Simulation summary

rhombohedral H3SBr [R3m] (+1.5% uniaxial strain parallel to [1-100]) was studied in BEEF-vdW (remark: doubtful: it relaxed to a cell whose proportions differ from the given one's by over 8%), where its lowest zone-centre optic mode frequency (negative when imaginary) equals 91.67 cm^-1.